At the hybrid DFT (HSE06) level, SrBeNpN₃ (P2₁/m) shows a computed band gap of 2.4 eV.

According to r2SCAN+rVV10, LaY₂Bi₂ (P4/mbm) has a C11 of 117 GPa, a C12 of 40.1 GPa, a C13 of 27.4 GPa, a C33 of 105 GPa, a C44 of 33.4 GPa and a C66 of 41.5 GPa.

At the DFT (r2SCAN) level, CaB4O6F2 (P-1) shows an RMS atomic displacement (Ca, a axis, 298 K) of 0.096 Å, a square root of the b-axis mean-square displacement of Ca at 298 K of 0.091 Å, a Ca c-axis RMS displacement at 298 K of 0.106 Å, an RMS atomic displacement (B, a axis, 298 K) of 0.078 Å, a square root of the b-axis mean-square displacement of B at 298 K of 0.073 Å and a B c-axis RMS displacement at 298 K of 0.128 Å.

According to DFT (PBEsol), YCuOTe (P4/nmm) has an incompressibility of 84 GPa.

At the DFT (r2SCAN) level, Ag₂InAl (Pmm2) shows an optical reflectivity R at 450 nm of 72 %, an optical reflectivity R at 550 nm of 75 %, an optical reflectivity R at 633 nm of 78 % and an optical reflectivity R at 650 nm of 78 %.

According to DFT (r2SCAN), a N interstitial (Nᵢ) in m-hafnium dioxide (remark: N_i can rearrange into a lower defect) has a (3+/2+) defect level above the top of the valence band of 0.24 eV, a (2+/+) defect level above the top of the valence band of 1.19 eV, a (+/0) defect level above the top of the valence band of 1.64 eV and a (0/−) defect level above the top of the valence band of 1.85 eV.

At the r2SCAN+U level, manganese(II) niobate (MnNb₂O₆) (C2/m) shows an electron band mass of 2.10 m₀.

At the DFT (r2SCAN) level, RhAu7 (Fm-3m) shows a modulus of elasticity in shear of 17.1 GPa, a Young's modulus of elasticity of 49.5 GPa, a negative ratio of transverse to axial strain of 0.45, a calculated density of 18.1 g/cc, a modulus of hydrostatic compression of 163 GPa and an elastic anisotropy (universal index) of 1.7.

According to hybrid DFT (HSE06), K₂Sn₂S₃ (I2₁3) has a computed direct band gap of 1.60 eV, a computed fundamental gap including spin–orbit effects of 1.37 eV and a computed direct band gap with SOC of 1.37 eV.

At the r2SCAN+rVV10 with HSE06 band edges level, tetragonal BaSe₃(100) on a cubic Mg₃NF₃(100) substrate shows a VBO (BaSe₃ relative to Mg₃NF₃) of 1.02 eV and a CBO (BaSe₃ relative to Mg₃NF₃) of -2.60 eV.

According to r2SCAN+rVV10, SrAcAlS₄ (P2₁/m) has a principal component of the electric field gradient at the strontium site of -3.03 ×10²¹ V/m², a (Vxx − Vyy)/Vzz at the Sr site of 0.29, a magnitude of CQ(Sr) of 22.3 MHz, a highest nuclear quadrupole resonance frequency of strontium of 3.70 MHz, a principal component of the electric field gradient at the aluminum site of -0.75 ×10²¹ V/m² and a (Vxx − Vyy)/Vzz at the Al site of 0.46.

At the r2SCAN+rVV10 level, the H-phase Ti₂AlN(0001)/β-Li₃Sb(110) interface, coincidence cell 4 (remark: this method failed a lab check: work of separation) shows a work per unit area to separate the interface into two free surfaces of 2.17 J m-2.

At the DFT (r2SCAN) level, Mg2In3Sn3 (Pmmm) shows a colour parameter L* of 93, an a* (CIELAB colour) of -1, a b* (CIELAB color) of -1 and a colour coordinate C* (CIELAB) of 1.

At the DFT (r2SCAN) level, Sr2YCu2AlO7 (Ima2) shows a C44 of 72.9 GPa, a C55 of 51.3 GPa and a C66 of 54.4 GPa.

According to hybrid DFT (HSE06), La₃NiSiS₇ (P1) has a computed direct band gap of 2.23 eV.

According to hybrid DFT (HSE06), a (100)-oriented surface of InGa₂AlO₆ (C2/c) (top layer Ga, then O, from the bulk band edges) has an E_vac − E_CBM of 4.7 eV.